At the DFT-r2SCAN level, Y$_2$RuSn (P4/mmm) shows a CIE 1976 lightness of 78, a colour parameter a* of 0.00, a CIE 1976 b* coordinate of 3 and a chroma in the CIE L*a*b* colour space of 3.